Simulation summary

According to r2SCAN meta-GGA, a neutral Au vacancy in Mn2Pd7Au3 (space group Fmmm) (site 4b at 0 0 0.5, Au-rich) has a defect formation enthalpy ΔHf of 1.5 eV.
At the vdW-DF2 level, ScHfSb (space group P4/nmm) shows an electronic DOS in a window of about ±0.4 eV centered on the Fermi energy of 0.883 states/eV per atom.
According to r2SCAN meta-GGA, LaZn11Ga (space group C2/m) has an unscreened Drude plasma energy of 5.63 eV, a minimum principal-axis bare plasma energy ħω_p,min of 5.00 eV, an energy of the lowest plasmon mode of 12.39 eV, a LSPR quality factor −ε′/ε″ (λ = 633 nm) of 0.41, a solar energy absorption of an opaque layer of 29 % and a visible transmittance T_vis at a film thickness of 10 nm of 10 %.
At the r2SCAN with HSE06 band edges level, N replacing O (N_O) in NaW2O5(AsO4) (space group P2_12_12_1) (Wyckoff site 4a, x = 0.1, y = 0.75, z = 0.2) (remark: further charges may be stable) shows a 0–0 transition energy for electron capture starting from charge state 0 of 1.79 eV, a Franck-Condon shift dFC for capture of an electron by a center of charge 0 of 1.45 eV, a mean energy of the phonons coupled to electron capture by a center of charge 0 of 57 meV, a lower bound on the Huang–Rhys factor S for electron capture in charge state 0 of 25.3 and a classical electron capture barrier ΔEb (initial charge 0) of 0.02 eV.